Calculated properties

At the DFT (PBEsol) level, trigonal Au3CoSn4 [P-3m1] shows a bulk modulus of 104 GPa.

According to DFT (r2SCAN), Ba2CaCu3F14 [C2/c] has a bulk modulus of 70 GPa.

According to DFT (PBEsol), Ba2CaSi6 [R-3] has a bulk modulus of 59 GPa.

According to DFT (PBEsol), tetragonal Mn4Os5Tc [P4/mmm] has a bulk modulus of 298 GPa.

At the r²SCAN+rVV10 level, triclinic C7H7NO3 [P-1] shows a bulk modulus of 18 GPa.

According to DFT (PBEsol), tetragonal CuHfZn6 [P4/mmm] has a bulk modulus of 115 GPa.

According to DFT (r2SCAN), trigonal LaPt2ScSn2 [P-3m1] has a bulk modulus of 106 GPa.

According to r²SCAN+rVV10, monoclinic CaSe2 [C2/c] has a bulk modulus of 46 GPa.

According to r²SCAN+U, Ca3ZnMnO6 [R-3c] has a bulk modulus of 136 GPa.

According to r²SCAN+U, rhombohedral Cr3O24S6Zn [R3] has a bulk modulus of 59 GPa.

According to DFT (r2SCAN), tetragonal Ir2PrZn4 [P42/mnm] has a bulk modulus of 123 GPa.

At the DFT (r2SCAN) level, orthorhombic In5Pd2Y [Immm] shows a bulk modulus of 85 GPa.